First-principles data

V4O5(AsO4)2 (P1) | r²SCAN | effective electron mass m*e (∥ [1−10]) 0.92 mₑ
orthorhombic Sr4TiRuO8 (Cmmm) | r²SCAN | me*[100] 34 mₑ | electron effective mass along c 34 mₑ
tetragonal K2VCl4F (P4/mmm) | r²SCAN+U+rVV10 | electron effective mass along c 27 mₑ
monoclinic SrCa2ZnF8 (P2/m) | r²SCAN | me* (17° from c*) 0.59 mₑ | electron effective mass at 17° from the a axis 0.64 mₑ | electron m* (∥ b) 0.65 mₑ
monoclinic InWO4F (C2/m) | r²SCAN | electron m* (∥ b) 1.7 mₑ | me* (15° from c*) 2.4 mₑ | electron effective mass at 15° from the a axis 18 mₑ
LiRh(CO3)2 (R-3) | r²SCAN | mn* parallel to the (001) plane 3.4 mₑ | electron effective mass along c 6.8 mₑ
monoclinic VF3 (C2/c) | r²SCAN+U | me* (11° from c*) 16 mₑ | electron effective mass at 11° from the a axis 17 mₑ | electron m* (∥ b) 20 mₑ
monoclinic C8H14O10S2 (P2_1) | r²SCAN+rVV10 | electron m* (∥ b) 1.7 mₑ
orthorhombic ordered BaTe0.8Se0.2 (Immm) | r²SCAN+rVV10 | electron m* (∥ b) 0.37 mₑ | me*[100] 0.41 mₑ | electron effective mass along c 0.50 mₑ
orthorhombic Ca5TiN4F2 (Amm2) | r²SCAN | electron m* (∥ b) 0.62 mₑ | me*[100] 0.74 mₑ | electron effective mass along c 0.83 mₑ
orthorhombic Mg2UTeO8 (Cmmm) | r²SCAN | electron m* (∥ b) 12 mₑ | me*[100] 27 mₑ
orthorhombic CsAuPuSe3 (Cmcm) | r²SCAN+rVV10 | me*[100] 3.3 mₑ | electron effective mass along c 43 mₑ
Tl2MgGeCl6 (R-3) | r²SCAN+rVV10 | mn* parallel to the (001) plane 0.60 mₑ | electron effective mass along c 0.56 mₑ
orthorhombic (NH4)2Cd3(SO4)3(OH)2·2H2O (Cmc2_1) | r²SCAN+rVV10 | electron effective mass along c 0.50 mₑ | electron m* (∥ b) 0.53 mₑ | me*[100] 0.70 mₑ
Cs2Na3Br5 (C2/m) | r²SCAN+rVV10 | electron m* (∥ b) 0.36 mₑ | electron effective mass at 7° from the a axis 0.37 mₑ | me* (7° from c*) 0.38 mₑ
tetragonal NaLaTc2O8 (I-4) | r²SCAN | mn* parallel to the (001) plane 1.7 mₑ | electron effective mass along c 7.8 mₑ
LaPuH2I4 (P-6m2) | r²SCAN+rVV10 | mn* parallel to the (001) plane 6.7 mₑ
triclinic Rb2NaNpF6 (P-1) | r²SCAN | electron effective mass m* along a direction tilted 9° from the reciprocal axis b* 0.50 mₑ | electron effective mass at 7° from the a axis 0.51 mₑ | electron effective mass along a direction 7° from [001] 0.54 mₑ
trigonal K3PbMg2Cl9 (P-3m1) | r²SCAN+rVV10 | mn* parallel to the (001) plane 1.2 mₑ | electron effective mass along c 3.8 mₑ
monoclinic CsTh2(PO4)3 (C2/c) | r²SCAN | electron effective mass along a direction 14° from [001] 20 mₑ | electron m* (∥ b) 35 mₑ | electron effective mass m* along a direction tilted 14° from the reciprocal axis a* 50 mₑ
La5Os2O12 (C2/m) | r²SCAN | me*[100] 4.7 mₑ | electron m* (∥ b) 18 mₑ | effective mass of electrons along the ab-plane normal 28 mₑ
orthorhombic In2S3 (Imm2) | r²SCAN+rVV10 | me*[100] 0.20 mₑ | electron effective mass along c 0.22 mₑ | electron m* (∥ b) 0.25 mₑ
BaSrO2 (P4/mmm) | r²SCAN | mn* parallel to the (001) plane 0.48 mₑ | electron effective mass along c 0.61 mₑ
C16H16ClNO3S (P21) | r²SCAN+rVV10 | electron effective mass along a direction 3° from [001] 7.2 mₑ | electron effective mass m* along a direction tilted 3° from the reciprocal axis a* 36 mₑ
triclinic RbBa(BF4)F2 (P1) | r²SCAN | me* (11° from c*) 0.57 mₑ | electron m* at 7° relative to [110] 0.63 mₑ | electron m* at 11° relative to [1−10] 0.66 mₑ
Ba2CoSbO6 (I4/mmm) | r²SCAN+U | mn* parallel to the (001) plane 13 mₑ | electron effective mass along c 5.2 mₑ
trigonal K3PuV2O8 (P-3m1) | r²SCAN | mn* parallel to the (001) plane 1.3 mₑ | electron effective mass along c 5.4 mₑ
tetragonal ordered Sr0.25Ca0.75S (P4/mmm) | r²SCAN | mn* parallel to the (001) plane 0.43 mₑ | electron effective mass along c 0.44 mₑ
triclinic CuP15 (P-1) | r²SCAN+rVV10 | electron m* at 17° relative to [110] 0.91 mₑ | electron m* at 20° relative to [1−10] 1.2 mₑ | electron effective mass along a direction 2° from [001] 1.4 mₑ
monoclinic K2PtIn2O6 (C2/m) | r²SCAN | electron effective mass at 6° from the a axis 0.41 mₑ | electron m* (∥ b) 0.44 mₑ | me* (6° from c*) 0.51 mₑ
monoclinic Li2B6O9F2 (Cc) | r²SCAN | electron effective mass at 10° from the a axis 0.57 mₑ | electron m* (∥ b) 0.65 mₑ | me* (10° from c*) 0.81 mₑ
orthorhombic Cs2CaBr3Cl (Immm) | r²SCAN+rVV10 | electron m* (∥ b) 0.38 mₑ | me*[100] 0.39 mₑ | electron effective mass along c 0.42 mₑ